DFT results

Ba5Ca4Mg2 (Pbam) was studied in r²SCAN, where its electrons per atom (filled shells, Ba 5p) equals 6.0 and its band centre from the Fermi level (filled shells, Ba 5p) equals -14.51 eV. Within r²SCAN, LaFeAl5 (P4/mmm) is found to have an electrons per atom (filled shells, La 5d) of 2.9, a band centre from the Fermi level (filled shells, La 5d) of -2.37 eV, an electrons per atom (filled shells, La 4f) of 0.1, a band centre from the Fermi level (filled shells, La 4f) of -1.56 eV, an electrons per atom (filled shells, Fe 3d) of 6.9 and a band centre from the Fermi level (filled shells, Fe 3d) of -2.14 eV. Within r²SCAN, Y2IrAl7Ge4 (P-421m) is found to have an electrons per atom (filled shells, Y 4d) of 2.1, a band centre from the Fermi level (filled shells, Y 4d) of -2.85 eV, an electrons per atom (filled shells, Ir 5d) of 8.3, a band centre from the Fermi level (filled shells, Ir 5d) of -3.74 eV, an electrons per atom (filled shells, Al 3p) of 2.0 and a band centre from the Fermi level (filled shells, Al 3p) of -4.30 eV. Co2ZrGe (Fm-3m) was studied in r²SCAN, where its electrons per atom (filled shells, Co 3d) equals 7.9, its band centre from the Fermi level (filled shells, Co 3d) equals -2.03 eV, its electrons per atom (filled shells, Zr 4d) equals 3.3, its band centre from the Fermi level (filled shells, Zr 4d) equals -2.94 eV, its electrons per atom (filled shells, Ge 4s) equals 1.3 and its band centre from the Fermi level (filled shells, Ge 4s) equals -9.83 eV. Within r²SCAN, Ti4CoRh (P4/mmm) is found to have an electrons per atom (filled shells, Ti 3d) of 2.9, a band centre from the Fermi level (filled shells, Ti 3d) of -1.54 eV, an electrons per atom (filled shells, Co 3d) of 7.8, a band centre from the Fermi level (filled shells, Co 3d) of -2.37 eV, an electrons per atom (filled shells, Rh 4d) of 8.3 and a band centre from the Fermi level (filled shells, Rh 4d) of -3.41 eV. Within r2SCAN+U, green phase BaSm2CuO5 is found to have an electrons per atom (filled shells, Ba 5p) of 5.9, a band centre from the valence band top (filled shells, Ba 5p) of -11.11 eV, an electrons per atom (filled shells, Sm 5d) of 1.3, a band centre from the valence band top (filled shells, Sm 5d) of -2.53 eV, an electrons per atom (filled shells, Cu 3d) of 9.2 and a band centre from the valence band top (filled shells, Cu 3d) of -3.47 eV. C16H12Cl2F2N2 (P21/c) was studied in r2SCAN+rVV10, where its electrons per atom (filled shells, C 2p) equals 2.7, its band centre from the valence band top (filled shells, C 2p) equals -4.76 eV, its electrons per atom (filled shells, H 1s) equals 0.7, its band centre from the valence band top (filled shells, H 1s) equals -5.28 eV, its electrons per atom (filled shells, N 2p) equals 3.6 and its band centre from the valence band top (filled shells, N 2p) equals -2.75 eV. KTlFe2I8 (C2/m) was studied in r2SCAN+U+rVV10, where its electrons per atom (filled shells, K 3p) equals 6.0, its band centre from the valence band top (filled shells, K 3p) equals -13.00 eV, its electrons per atom (filled shells, Tl 6s) equals 2.0, its band centre from the valence band top (filled shells, Tl 6s) equals -4.28 eV, its electrons per atom (filled shells, Tl 6p) equals 0.9 and its electrons per atom (filled shells, Fe 3d) equals 6.1. Within r2SCAN+U, MgV4Sb2(PO4)6 (C2) is found to have an electrons per atom (filled shells, V 3d) of 3.2, a band centre from the valence band top (filled shells, V 3d) of -2.15 eV, an electrons per atom (filled shells, Sb 5s) of 1.8, a band centre from the valence band top (filled shells, Sb 5s) of -8.98 eV, an electrons per atom (filled shells, Sb 5p) of 1.3 and a band centre from the valence band top (filled shells, Sb 5p) of -7.17 eV. Within r2SCAN+rVV10, C5H12ClN3O2 (P21) is found to have an electrons per atom (filled shells, C 2p) of 2.5, a band centre from the valence band top (filled shells, C 2p) of -4.97 eV, an electrons per atom (filled shells, H 1s) of 0.6, a band centre from the valence band top (filled shells, H 1s) of -6.03 eV, an electrons per atom (filled shells, O 2p) of 4.7 and a band centre from the valence band top (filled shells, O 2p) of -2.68 eV. Ba3PtO5 (P4/mbm) was studied in r²SCAN, where its electrons per atom (filled shells, Ba 5p) equals 5.9, its band centre from the Fermi level (filled shells, Ba 5p) equals -11.56 eV, its electrons per atom (filled shells, Pt 5d) equals 7.7, its band centre from the Fermi level (filled shells, Pt 5d) equals -4.12 eV, its electrons per atom (filled shells, O 2p) equals 5.1 and its band centre from the Fermi level (filled shells, O 2p) equals -2.48 eV. RbGaAl2Br8 (R-3) was studied in r2SCAN+rVV10, where its electrons per atom (filled shells, Br 4p) equals 5.4 and its band centre from the valence band top (filled shells, Br 4p) equals -1.96 eV. CaLaPt2Zn4 (Amm2) was studied in r²SCAN, where its electrons per atom (filled shells, La 5d) equals 2.7, its band centre from the Fermi level (filled shells, La 5d) equals -2.66 eV, its electrons per atom (filled shells, La 4f) equals 0.2, its band centre from the Fermi level (filled shells, La 4f) equals -2.01 eV, its electrons per atom (filled shells, Pt 5d) equals 9.3 and its band centre from the Fermi level (filled shells, Pt 5d) equals -3.44 eV. YPd2Ag (Fm-3m) was studied in r²SCAN, where its electrons per atom (filled shells, Y 4d) equals 1.9, its band centre from the Fermi level (filled shells, Y 4d) equals -2.96 eV, its electrons per atom (filled shells, Pd 4d) equals 9.4, its band centre from the Fermi level (filled shells, Pd 4d) equals -2.98 eV, its electrons per atom (filled shells, Ag 4d) equals 9.8 and its band centre from the Fermi level (filled shells, Ag 4d) equals -4.79 eV. Within r2SCAN+rVV10, C8H4Cu3N7 (C2/c) is found to have an electrons per atom (filled shells, Cu 3d) of 9.6, a band centre from the valence band top (filled shells, Cu 3d) of -1.43 eV, an electrons per atom (filled shells, C 2p) of 2.5, a band centre from the valence band top (filled shells, C 2p) of -5.57 eV, an electrons per atom (filled shells, N 2p) of 3.3 and a band centre from the valence band top (filled shells, N 2p) of -5.37 eV. ZrNiRuZn (Pmmm) was studied in r²SCAN, where its electrons per atom (filled shells, Zn 3d) equals 9.9 and its band centre from the Fermi level (filled shells, Zn 3d) equals -7.43 eV.